DFT results

Within hybrid DFT (HSE06), HfGaInZnN4 [Pm] (remark: without LO-TO splitting) is found to have a top zone-centre optical mode of 736 cm^-1.